CCl2Se4 [Pna21] | r2SCAN+D3(BJ) (remark: doubtful: it relaxed to a cell whose proportions differ from the given one's by over 8%) | volume of the conventional unit cell: 709.3 Å³ | number of atoms in the cell: 28 | volume per atom: 25.33 Å³
monoclinic NaSbSe2 [C2/c, monoclinic] | r2SCAN+rVV10 | cell volume V (16 atoms): 422.7 Å³
tetragonal ScHf [P4/nmm, tetragonal] | r2SCAN+D4 | volume of the conventional unit cell: 93.36 Å³ | number of atoms in the cell: 4
Ti5Co [P4/mmm] | BEEF-vdW | unit-cell volume (6 atoms): 94.78 Å³
tetragonal Ba2HfTaO6 [P4/mmm, tetragonal] | DFT (r2SCAN) | volume of the unit cell (Z = 1): 140.8 Å³
rhombohedral Hf3N2 [R3m, rhombohedral] | r2SCAN+rVV10 | unit cell volume (hexagonal axes): 205.9 Å³ | number of atoms in the cell: 15
monoclinic MnSn2O2Cl2 [C2/m, monoclinic] | r2SCAN+rVV10 (remark: not the ground state) | cell volume (Z = 2): 279.4 Å³ | volume per atom: 19.96 Å³
cubic MoCo3 [Pm-3m, cubic] | OFR2 | volume of the conventional unit cell (Z = 1): 44.53 Å³
monoclinic MgTi2Au [P21, monoclinic] | DFT (r2SCAN) | unit-cell volume: 850.6 Å³ | number of formula units Z: 12
cubic Ti3SiC4 [P-43m, cubic] | DFT (r2SCAN) | volume of the conventional unit cell (8 atoms): 99.69 Å³
trigonal SrBi2O6 [P-31m, trigonal] | r2SCAN+U | unit cell volume: 144.3 Å³ | number of atoms in the cell: 9
monoclinic NbHgI4 [C2/m, monoclinic] | DFT (LDA) (remark: doubtful: it relaxed to a cell whose proportions differ from the given one's by over 8%) | cell volume (Z = 2): 381.7 Å³
monoclinic Pb3Se4 [C2/m, monoclinic] | DFT-PBEsol | volume of the conventional unit cell: 411.6 Å³ | number of formula units Z: 2 | volume per atom: 29.40 Å³
monoclinic Cu2ZnGeTeS3 [Cm, monoclinic] | DFT (r2SCAN) | unit cell volume (16 atoms): 327.4 Å³
rhombohedral CoPt3Pd8Ni4 [R3m, rhombohedral] | EAM (force field) | unit cell volume (hexagonal axes): 662.7 Å³ | number of atoms in the cell: 48 | volume per atom: 13.81 Å³
orthorhombic Pt3In [Cmmm, orthorhombic] | HSEsol+SOC | unit cell volume (Z = 2): 126.3 Å³
orthorhombic InAlPSb [Pmm2, orthorhombic] | PET-MAD-S 1.6 (machine-learned potential) | unit cell volume: 108.9 Å³ | number of formula units Z: 1 | volume per atom: 27.23 Å³
triclinic Ga6N2P2BiSb [P1, triclinic] | PET-OMat-S (machine-learned potential) | unit-cell volume (Z = 1): 240.0 Å³
tetragonal La4NbN5 [I4, tetragonal] | DFT (r2SCAN) | conventional cell volume: 337.4 Å³ | number of formula units Z: 2
monoclinic Ag2YBiTe4 [P2/m, monoclinic] | PET-OMat-S (machine-learned potential) | cell volume: 237.8 Å³ | number of atoms in the cell: 8
ilmenite MgSnO3 | DFT-PBE | unit-cell volume (hexagonal axes): 349.8 Å³ | number of formula units Z: 6
ScCu3Si2 [Immm] | DFT (r2SCAN) | unit cell volume: 337.7 Å³ | number of formula units Z: 4
tetragonal HfSnSi2O8 [I-4m2, tetragonal] | DFT-PBE | volume of the unit cell: 264.4 Å³ | number of formula units Z: 2
cubic Ti4Co3IrSb4 [P-43m, cubic] | PET-OMat-S (machine-learned potential) | unit cell volume (Z = 1): 213.1 Å³
orthorhombic TiSiCSn [Pmm2, orthorhombic] | vdW-DF-cx | cell volume V (4 atoms): 69.65 Å³
monoclinic YScSi2O7 [C2, monoclinic] | PBE+D3(BJ)-ATM | conventional cell volume (22 atoms): 269.4 Å³ | volume per atom: 12.25 Å³
tetragonal LaCu2Al9 [I41/amd, tetragonal] | DFT (r2SCAN) | unit cell volume (Z = 4): 806.9 Å³
rock-salt ZrN [Fm-3m, cubic] | AM05 | conventional cell volume (8 atoms): 94.74 Å³
orthorhombic Al2B3N4Sb [Imm2, orthorhombic] | DFT (r2SCAN) | unit cell volume: 214.8 Å³ | number of formula units Z: 2 | volume per atom: 10.74 Å³
Li2FeCoO4 [I-4m2] | DFT-PBEsol | volume of the unit cell: 127.9 Å³ | number of atoms in the cell: 16 | volume per atom: 7.995 Å³
monoclinic Ba2V3O9 [P21, monoclinic] | PBE+U | unit cell volume (Z = 2): 440.4 Å³
cubic La12Co6Cu [Im-3, cubic] | DFT (r2SCAN) | cell volume (Z = 2): 1032 Å³